DFT results

- orthorhombic Gd₃GaO₆ (Cmc2₁), neutral oxygen vacancy defect: DFT (r2SCAN) total magnetic moment change ΔM upon vacancy formation 0.00 Bohr magnetons
- hexagonal CaRhAs (P6̄m2): hybrid DFT (HSE06) theoretical bandgap energy 0.00 eV
- WP3O9 (Cc), at 300 K: r2SCAN+U cubic force at classical thermal amplitudes (% of harmonic) 13
- orthorhombic Sr₃SiO (Imma): HSE06+SOC thermoelectric power of the undoped crystal parallel to the c axis at 300 K 119 uV/K, thermoelectric power of the undoped crystal parallel to the c axis at 600 K 17 uV/K, thermoelectric power of the undoped crystal parallel to the c axis at 900 K 8 uV/K
- orthorhombic Mo₃Cr₂MnB₄ (Amm2): DFT (r2SCAN) net spin moment 0.00 Bohr magnetons per atom
- monoclinic LaB₃O₆ (C2/c), at 600 K: DFT (r2SCAN) lattice contribution to the thermal conductivity along a within one grain of size 100 nm 3.9 W/mK, κ_L ∥ b (within one 100 nm grain) 1.7 W/mK, intragranular κ_lat along the c axis (grain size 100 nm) 1.5 W/mK
- monoclinic Ca₆Bi₂PS (P2₁/c): r2SCAN+rVV10 mean atomic volume 30.2 Å^3/atom
- BiGaSe3 (Ama2), neutral Se vacancy: r2SCAN+D4 total magnetic moment change ΔM upon vacancy formation 0.00 Bohr magnetons
- Mg2WRh5B2 (P4/mbm): DFT (r2SCAN) density 9.71 g/cm3
- alpha-GeTe (R3m): r2SCAN+D4 density 5.94 g/cm3, energy above the convex hull of competing phases 20 meV/atom; vs measured: density 6.19 g/cm³ (298 K)
- monoclinic In₃GaN₄ (Cm), magnesium dopant on an indium site, site 2a at 0 0 0: hybrid DFT (HSE06) acceptor ionization energy (0/-) 0.06 eV, (0/-) defect level below the bottom of the conduction band 0.96 eV
- rhombohedral Sc₂ZrFe₉ (R3̄m): DFT (r2SCAN) net spin moment 1.52 Bohr magnetons per atom
- tetragonal AgAu₇Al₂ (I4/mmm), (110) facet: DFT (r2SCAN) surface formation energy 0.94 J/m2
- tetragonal La₂O₂Se (I4/mmm): r2SCAN+SOC valence-band spin splitting 0.00 meV, valence-band spin-splitting coefficient α 0.00 eV Å, energy separation of the spin-split conduction bands 0.00 meV, k-linear conduction-band spin-splitting coefficient 0.00 eV Å
- monoclinic CaBi₃O(PO₄)₃ (P2₁/m): r2SCAN+SOC valence-band spin splitting 0.00 meV, valence-band spin-splitting coefficient α 0.00 eV Å, energy separation of the spin-split conduction bands 0.00 meV, k-linear conduction-band spin-splitting coefficient 0.00 eV Å
- hexagonal YPdZn (P6̄2m): DFT (r2SCAN) a-axis resistivity at 300 K 75 uOhm cm, c-axis resistivity at 300 K 38 uOhm cm
- monoclinic LuTaSe₄ (P2/c): BEEF-vdW mean atomic volume 25.3 Å^3/atom
- rock-salt MgS, lithium dopant on a magnesium site: the study of a defect (r2SCAN, against HSE06's band edges, with one trapped carrier's self-interaction removed) dopant formation energy at mid-gap -0.43 eV
- trigonal InSiO₃ (P3̄1m): hybrid DFT (HSE06) second-order elastic constant C33 188.7 GPa, second-order elastic constant C44 45.09 GPa, Γ-point frequency of the computational cell's topmost phonon branch 895.0 cm⁻¹, Poisson's ratio ν_H in the Hill approximation 0.303, aggregate compressional wave velocity V_P 6.766 km/s, polycrystalline transverse sound velocity 3.598 km/s
- Sn(OH)Br (C2/m): r2SCAN+rVV10 electron effective mass m_e* along the a direction 0.26 m0, m_e*[010] 0.39 m0, out-of-plane (⊥ ab) electron effective mass m* 0.85 m0
- GeSi7 (R-3m), Mg substituting for Si (next to 6 Si), 1 in 28: DFT (r2SCAN) DOS within ~0.4 eV of E_F 0.460 states/eV per atom
- monoclinic YBiSe₃ (P2₁/m): hybrid DFT (HSE06) high-frequency dielectric constant 8.46, refractive index 2.91, optical birefringence 0.553, R (below E_g) 0.238, optical polarizability 25.5 Å³ per formula unit
- orthorhombic RbBa₂USe₅ (Immm): r2SCAN+rVV10 maximum spin moment within an atomic sphere 1.28 Bohr magnetons
- hexagonal Hg₂Tl₆Sb (P6̄2m): DFT (r2SCAN) imaginary part of the dielectric constant due to interband transitions at 3 eV 11, imaginary part of the dielectric constant due to interband transitions at 5 eV 3.3